Crystal, Space group, Functional, Result
ZrSeTe, P3m1, PBE+D3(BJ), volume of the unit cell 79.38 Å³; number of formula units Z 1; volume per atom 26.46 Å³
Na₃SeO₄F, "I4/mcm, tetragonal", r2SCAN meta-GGA, volume of the unit cell 456.0 Å³; number of formula units Z 4; volume per atom 12.67 Å³
GaPtYb, "Pnma, orthorhombic", r2SCAN meta-GGA, volume of the unit cell (12 atoms) 230.6 Å³
CdCaO₂, "Pmmn, orthorhombic", HSE06 hybrid DFT, volume of the unit cell 106.8 Å³; number of formula units Z 2
BiCuTe₂, "R3m, rhombohedral", PET-MAD-S 1.6 (machine-learned potential), "volume of the unit cell (hexagonal axes, Z = 3) 396.7 Å³; volume per atom 33.05 Å³"
GeSi₃, "Pmn2₁, orthorhombic", GFN1-xTB (tight binding), volume of the unit cell (8 atoms) 180.9 Å³
CsH₂F₃, "Imm2, orthorhombic", r2SCAN meta-GGA, volume of the unit cell (12 atoms) 238.2 Å³
Mg₂TeSe, "I-42d, tetragonal", r²SCAN+rVV10, volume of the unit cell 471.8 Å³; number of formula units Z 4; volume per atom 29.49 Å³
rock-salt KCl, Fm-3m, DFT (PBEsol), volume of the unit cell (8 atoms) 243.4 Å³; volume per atom 30.43 Å³
4H-stannic sulfide, "P6₃mc, hexagonal", PBE+D3(BJ), volume of the unit cell 135.4 Å³; number of formula units Z 2
YC₂H, "Cmcm, orthorhombic", r2SCAN meta-GGA, volume of the unit cell (Z = 4) 161.9 Å³
Mo2CuNi, Pmm2, optB86b-vdW, volume of the unit cell 53.17 Å³; number of formula units Z 1
Ga₂AsSb, "R-3m, rhombohedral", PET-OMAD-S (machine-learned potential), "volume of the unit cell (hexagonal axes, 12 atoms) 250.7 Å³; volume per atom 20.89 Å³"
SnNiCu₂, "Cmcm, orthorhombic", DFT (PBE), volume of the unit cell 224.0 Å³; number of formula units Z 4
PtCaGe, "P2₁3, cubic", SevenNet-l3i5 (machine-learned potential), volume of the unit cell (12 atoms) 276.3 Å³; volume per atom 23.03 Å³
Zr₄C₃, "I4₁32, cubic", r2SCAN meta-GGA, volume of the unit cell 841.7 Å³; number of formula units Z 8
Co₂SrPAs, "I4mm, tetragonal", DFT (PBEsol), volume of the unit cell 166.2 Å³; number of atoms in the cell 10; volume per atom 16.62 Å³
InGa₂NSbAs, "Cm, monoclinic", vdW-DF-C09, volume of the unit cell 265.1 Å³; number of formula units Z 2
Mg3BPb, Pm-3m, DFT-LDA, volume of the unit cell (5 atoms) 96.01 Å³
Sn₂Cu₃Ni₃, "Pmm2, orthorhombic", r2SCAN meta-GGA, volume of the unit cell 105.3 Å³; number of atoms in the cell 8
SnPdScLi, "F-43m, cubic", PET-OMAD-S (machine-learned potential), volume of the unit cell (Z = 4) 268.2 Å³; volume per atom 16.77 Å³
TiNi3, Pmmn, r²SCAN+rVV10, volume of the unit cell 90.83 Å³; number of formula units Z 2
TlRhSnBr6, P1, vdW-DF-cx, volume of the unit cell 257.8 Å³; number of formula units Z 1
Ge₃Sn₃Pb₂, "C2, monoclinic", SevenNet-l3i5 (machine-learned potential), volume of the unit cell (16 atoms) 531.9 Å³; volume per atom 33.24 Å³